Task: estimate the PBEsol result for UAl2O6 (P-31m) (temperature: 300).
Answer: PBEsol-BTE ratio of four-phonon to total scattering for heat-transporting modes at room temperature 3 % and phonon mean free path at 50% cumulative lattice thermal conductivity at room temperature (BTE, PBEsol) 66.2 nm